TaMnRuGa [#216] | r2SCAN-L (remark: other calculations of this phase find no net moment) | total magnetic moment: 0.93 μB/formula unit
SrMg2Cd2 [I4/mmm] | r2SCAN+rVV10 | total magnetic moment: 0.00 μB/formula unit
BeCN2 [Pnma] | r2SCAN meta-GGA | total magnetic moment: 0.00 μB/formula unit
Mn2Co3Pt [#65] | DFT-LDA (remark: another spin order may be lower) | total magnetic moment: 9.09 μB/formula unit
Ti6NbZn [#123] | r2SCAN meta-GGA | total magnetic moment: 3.62 μB/formula unit
CaMgCo2H6 [#123] | r2SCAN meta-GGA | total magnetic moment: 0.00 μB/formula unit
ThIrSi [#187] | r2SCAN meta-GGA | total magnetic moment: 0.00 μB/formula unit
CoNi3Al2 [#10] | HSE06 hybrid DFT (remark: another spin order may be lower) | total magnetic moment: 3.35 μB/formula unit
Sc2InSbTe2 [#115] | DFT (PBEsol) | total magnetic moment: 0.00 μB/formula unit
CaCu5-type LaCo5 | vdW-DF2 | total magnetic moment: 6.81 μB/formula unit
Zr4Co7Ge6 [#229] | r2SCAN meta-GGA | total magnetic moment: 0.98 μB/formula unit
KCu3VS4 [#215] | DFT (PBEsol) (remark: another spin order may be lower) | total magnetic moment: 1.00 μB/formula unit
NbW3O8 [Pmmm] | DFT (PBEsol) | total magnetic moment: 0.00 μB/formula unit
Mg7ZnNi16O32 [#121] | r2SCAN+U | total magnetic moment: 16.00 μB/formula unit
CsMnBiCl6 [#149] | r2SCAN+rVV10 | total magnetic moment: 5.00 μB/formula unit
Ga2SiSe4 [#23] | r2SCAN+rVV10 | total magnetic moment: 0.00 μB/formula unit
L12 Cu3Au | r2SCAN meta-GGA | total magnetic moment: 0.00 μB/formula unit
MnS [#225] | r2SCAN meta-GGA (remark: not the ground state) | total magnetic moment: 4.99 μB/formula unit
Ga5As3P2 [Cmc21] | HSE06 hybrid DFT | total magnetic moment: 0.00 μB/formula unit
Zn8SbO9F3 [Imm2] | HSE06 hybrid DFT | total magnetic moment: 0.00 μB/formula unit
BaGa2SiSe6 [#1] | r2SCAN meta-GGA | total magnetic moment: 0.00 μB/formula unit
Li2US3 [C2/m] | r2SCAN meta-GGA (remark: the magnetic order is undecided) | total magnetic moment: 2.00 μB/formula unit
PrRh2IrB2 [#65] | r2SCAN+rVV10 (remark: 4f moments left out) | total magnetic moment: 0.00 μB/formula unit
Mn2FeB2 [#127] | HSE06 hybrid DFT | total magnetic moment: 7.32 μB/formula unit